DFT results

Compound & Symmetry & Case & Functional & Remark & Thermopower at 600 K for a doping level of 1e+18 cm⁻³ [uV/K] & Thermopower at 600 K for a doping level of 1e+19 cm⁻³ [uV/K] & Thermopower at 600 K for a doping level of 1e+20 cm⁻³ [uV/K] & Thermopower at 600 K for a doping level of 1e+21 cm⁻³ [uV/K] \\
\hline
La$_2$ReO$_5$ & No. 87 & hole carriers & r²SCAN + spin-orbit coupling & The undoped crystal's own electrons and holes change the coefficient by 10 μV/K or more up to 10¹⁹ per cm³ at 900 K, and the second set's often at heavier doping and lower temperature too. Those values hang on the gap, and on giving electrons and holes the same relaxation time. r2SCAN usually makes a gap too narrow. HSE06 gives these bands a gap of 1.98 eV & 780 & 582 & 383 & 178 \\
Ba$_4$Zr$_3$O$_{10}$ & No. 139 & hole carriers & HSE06 + spin-orbit coupling & - & 802 & 604 & 406 & 209 \\